Computed values

Calculations on rhombohedral PdMn<sub>3</sub>Ac<sub>4</sub>O<sub>12</sub> [R-3, rhombohedral] with r2SCAN+U yield a unit cell volume (hexagonal axes) of 769.8 Å³ and a number of atoms in the cell of 60.
Calculations on CdPb3Se4 [Pm-3m] with DFT (PBEsol) yield a cell volume (8 atoms) of 215.8 Å³.
Calculations on zinc-blende CdSe with PET-MAD-S 1.6 (machine-learned potential) yield a unit cell volume of 230.8 Å³ and a number of atoms in the cell of 8.
Calculations on triclinic VSnMg<sub>2</sub>O<sub>6</sub> [P1, triclinic] with r2SCAN+U yield a unit cell volume (Z = 1) of 106.6 Å³.
Calculations on hexagonal Fe<sub>2</sub>H<sub>3</sub>P<sub>3</sub>O<sub>9</sub> [P6<sub>3</sub>/m, hexagonal] with r2SCAN+rVV10 (remark: not the ground state) yield a unit cell volume of 397.5 Å³, a number of atoms in the cell of 34 and a volume per atom of 11.69 Å³.
With SevenNet-0 (machine-learned potential), we obtain for orthorhombic SbPSe [Immm, orthorhombic] a volume of the unit cell (12 atoms) of 274.1 Å³.
Calculations on trigonal Zn<sub>5</sub>MgS<sub>3</sub>Se<sub>3</sub> [P3m1, trigonal] with DFT (r2SCAN) yield a unit-cell volume of 260.2 Å³, a number of formula units Z of 1 and a volume per atom of 21.68 Å³.
Calculations on L12 Ti<sub>3</sub>Au with PET-OMAD-S (machine-learned potential) yield a conventional cell volume of 64.82 Å³ and a number of formula units Z of 1.
With DFT (PBEsol), we obtain for orthorhombic In<sub>2</sub>O<sub>3</sub> [Pbcn, orthorhombic] a volume of the conventional unit cell (Z = 4) of 246.9 Å³.
Calculations on tetragonal NiBa<sub>5</sub>O<sub>2</sub> [I4/mmm, tetragonal] with DFT (r2SCAN) yield a cell volume (16 atoms) of 688.2 Å³.
Calculations on PtAl2 [P-3m1] with revPBE yield a cell volume (3 atoms) of 47.85 Å³.
Calculations on tetragonal PtIr<sub>9</sub>Rh<sub>2</sub> [P4/mmm, tetragonal] with DFT (r2SCAN) yield a volume of the conventional unit cell (12 atoms) of 170.4 Å³.
With HSE06+D3, we obtain for witherite (BaCO3) [Pnma] a unit-cell volume (20 atoms) of 297.0 Å³.
Calculations on cubic Mo<sub>2</sub>Ni [Fm-3m, cubic] with PET-OMat-S (machine-learned potential) yield a cell volume of 189.2 Å³ and a number of atoms in the cell of 12.
With DFT (r2SCAN), we obtain for La3Au8Al3 [C2/m] a volume of the conventional unit cell of 593.0 Å³ and a number of formula units Z of 2.
Calculations on tetragonal Zn<sub>2</sub>Ni<sub>6</sub>N [P4/mmm, tetragonal] with DFT (PBEsol) yield a cell volume V (Z = 1) of 94.66 Å³.
Calculations on CaYIn4O8 [R3m] with DFT (r2SCAN) yield a conventional cell volume (hexagonal axes) of 614.5 Å³ and a number of atoms in the cell of 42.
With DFT (LDA), we obtain for m-ZrO<sub>2</sub> a unit cell volume (12 atoms) of 136.6 Å³.
Calculations on monoclinic V<sub>2</sub>NbO<sub>6</sub> [Pc, monoclinic] with r2SCAN+U yield a volume of the conventional unit cell (18 atoms) of 192.2 Å³ and a volume per atom of 10.68 Å³.
With DFT (PBEsol), we obtain for cubic K<sub>2</sub>GeF<sub>6</sub> [Fm-3m, cubic] a unit cell volume (36 atoms) of 550.3 Å³.
Calculations on hexagonal LaC<sub>8</sub> [P6/mmm, hexagonal] with vdW-DF3-opt2 yield a volume of the conventional unit cell of 101.8 Å³ and a number of atoms in the cell of 9.
With DFT (r2SCAN), we obtain for trigonal Sn<sub>2</sub>AlPO<sub>6</sub> [P-31c, trigonal] a cell volume of 283.4 Å³, a number of atoms in the cell of 20 and a volume per atom of 14.17 Å³.
With DFT (r2SCAN), we obtain for Mn₆TmGe₆ [P6/mmm] a conventional cell volume of 187.3 Å³ and a number of atoms in the cell of 13.
With DFT (r2SCAN), we obtain for tetragonal InAg<sub>5</sub> [P4/mmm, tetragonal] a unit cell volume of 109.5 Å³, a number of atoms in the cell of 6 and a volume per atom of 18.24 Å³.
Calculations on Zn4SSeTe2 [P3m1] with DFT (r2SCAN) yield a unit-cell volume (8 atoms) of 198.3 Å³.
Calculations on hexagonal CuBaGe [P-6m2, hexagonal] with DFT (r2SCAN) yield a unit cell volume of 77.91 Å³ and a number of atoms in the cell of 3.
Calculations on orthorhombic Ir<sub>4</sub>RuSc<sub>6</sub> [Immm, orthorhombic] with MACE-MPA-0 (machine-learned potential) yield a unit-cell volume of 397.1 Å³ and a number of atoms in the cell of 22.
Calculations on Mg2Y2LuIn [P-3m1] with MS-PBEl yield a unit-cell volume (Z = 1) of 158.7 Å³.
With DFT (r2SCAN), we obtain for monoclinic PaBa<sub>2</sub>TlO<sub>6</sub> [C2/m, monoclinic] a volume of the unit cell (Z = 2) of 333.0 Å³ and a volume per atom of 16.65 Å³.
With PET-OMat-S (machine-learned potential), we obtain for tetragonal AlCuNi [I4mm, tetragonal] a volume of the unit cell (Z = 2) of 72.34 Å³ and a volume per atom of 12.06 Å³.
Calculations on tetragonal NbTa [P4/nmm, tetragonal] with DFT (PBEsol) yield a unit-cell volume of 140.7 Å³ and a number of formula units Z of 4.
With PBE+D3(BJ), we obtain for 2H-WSSe [P6<sub>3</sub>mc, hexagonal] a volume of the unit cell of 111.1 Å³, a number of formula units Z of 2 and a volume per atom of 18.52 Å³.